an independent-particle absorption spectrum (r2SCAN, shifted to HSE06's gap) predicts that orthorhombic Dy₃InSe₆ (Pnnm, orthorhombic) (gap: HSE06, wavelength: 589, thickness: 500) (remark: 4f levels left out) has a calculated height of the onset of absorption above the band gap of 0.43 eV, a refractive index at 589 nm of 3.37 and a birefringence at 589 nm of 0.158.
an independent-particle absorption spectrum (r2SCAN, shifted to G0W0's gap) gives trigonal Mg₂ScAsSe₂ (P3m1, trigonal) a calculated height of the onset of absorption above the band gap of 0.93 eV, a birefringence at 589 nm of 0.270 and a refractive index at 589 nm of 3.08.
an independent-particle absorption spectrum (r2SCAN, shifted to HSE06's gap) gives triclinic ZnTaNbO₆ (P1, triclinic) (gap: HSE06, wavelength: 589, thickness: 500) a calculated height of the onset of absorption above the band gap of 0.25 eV, a refractive index at 589 nm of 2.07 and a birefringence at 589 nm of 0.235.